Computed values

Q: What does GGA-PBE give for ScW<sub>2</sub>CoB<sub>4</sub> (scandium tungsten cobalt boride) [Immm]?
A: The total magnetic moment is 0.00 μB/formula unit.

Task: estimate the GGA-PBEsol result for Fe<sub>2</sub>NiIrGe<sub>8</sub> (iron nickel iridium germanide) [Immm] (remark: another spin order may be lower).
Answer: total magnetic moment 1.40 μB/formula unit

Task: estimate the HSE06+D3 result for InNHBr [Pmn2<sub>1</sub>].
Answer: total magnetic moment 0.00 μB/formula unit

Q: What does r²SCAN give for InHf2SbS6 [P-31m]?
A: The total magnetic moment is 0.00 μB/formula unit.

Q: What does r2SCAN+U give for Fe<sub>2</sub>Mo<sub>3</sub>O<sub>8</sub> (iron molybdenum oxide) [Cm]?
A: The total magnetic moment is 0.00 μB/formula unit.

Task: estimate the r²SCAN result for Na<sub>15</sub>CuPt<sub>8</sub>H<sub>16</sub>F<sub>64</sub> [C2].
Answer: total magnetic moment 0.00 μB/formula unit

Task: estimate the HSEsol result for Ti<sub>2</sub>V<sub>3</sub>O<sub>10</sub> (titanium vanadium oxide) [Pmn2<sub>1</sub>] (remark: the magnetic order is undecided).
Answer: total magnetic moment 3.0 μB/formula unit

Task: estimate the r²SCAN result for NaIn<sub>7</sub>As<sub>6</sub>Te<sub>2</sub> [P-4m2].
Answer: total magnetic moment 0.00 μB/formula unit

Q: What does r²SCAN give for Y<sub>2</sub>In<sub>4</sub>O<sub>9</sub> (yttrium indium oxide) [P6<sub>3</sub>cm]?
A: The total magnetic moment is 0.00 μB/formula unit.

Task: estimate the r2SCAN+rVV10 result for MgCl2 [P-4m2].
Answer: total magnetic moment 0.00 μB/formula unit

Task: estimate the GGA-PBEsol result for BiCrF<sub>6</sub> (bismuth chromium fluoride) [R-3].
Answer: total magnetic moment 3.00 μB/formula unit

Q: What does r²SCAN give for the Sc-Ru compound Sc<sub>5</sub>Ru [C2/m]?
A: The total magnetic moment is 0.00 μB/formula unit.

Task: estimate the r²SCAN result for MnFeO<sub>2</sub> (manganese iron oxide) [Cc].
Answer: total magnetic moment 1.0 μB/formula unit

Task: estimate the LDA result for the Ag-Ni compound AgNi<sub>7</sub> [P4/mmm] (remark: another spin order may be lower).
Answer: total magnetic moment 3.95 μB/formula unit

Task: estimate the WC result for the Nb-Co-Pt compound NbCo<sub>2</sub>Pt [Fm-3m] (remark: another spin order may be lower).
Answer: total magnetic moment 1.00 μB/formula unit

Task: estimate the r²SCAN result for TiV7 [R-3m].
Answer: total magnetic moment 0.00 μB/formula unit